Calculated properties

formula; space group; functional; unit cell volume [Å³]; number of atoms in the cell; volume per atom [Å³]
C8H8ClNO6; P-1; r²SCAN+rVV10; 464.2; 48; 9.670